Calculated properties

r²SCAN and r²SCAN+rVV10 run on C4H5LiO6 (space group P21) finished: static dielectric constant = 4
r²SCAN and r²SCAN+rVV10 run on PtSeS (space group P21/m, no. 11) finished: static dielectric constant = 19
r²SCAN and r²SCAN+rVV10 run on CdMoTeO6 (space group P-421m, no. 113) finished: static dielectric constant = 23
r²SCAN and r²SCAN+rVV10 run on ReBr3 (space group R-3m, no. 166) finished: static dielectric constant = 6
GGA-PBEsol run on LaYO3 (space group P2/m, no. 10) finished: static dielectric constant = 36 [experimental value: LaYO3 (Pnma): static permittivity 29 (film, La2O3 and Y2O3 combined 1:1)]
r²SCAN run on full-Heusler Fe2NbAl (space group Fm-3m) finished: static dielectric constant = 57
r²SCAN run on K3NpO4(OH)2·2H2O (space group P21/c, no. 14) finished: static dielectric constant = 6
r²SCAN+U and HSE06 run on Ni(VO)2(PO4)2 (space group P21/c, no. 14) finished: static dielectric constant = 9
r²SCAN and r²SCAN+rVV10 run on Mg3Si4O10(OH)2 (space group P-1) finished: static dielectric constant = 5 [experimental value: static permittivity 5 (talc, microwave or radio frequency)]
r²SCAN+U and HSE06 run on CuFeAlO4 (space group P21, no. 4) finished: static dielectric constant = 11
r²SCAN run on rock salt CdS (space group Fm-3m, no. 225) finished: static dielectric constant = 29 [experimental value: CdS (wurtzite, P63mc): static permittivity 8.7 (298 K, clamped)]
r²SCAN run on Sr2PtSnO6 (space group P21/c, no. 14) finished: static dielectric constant = 14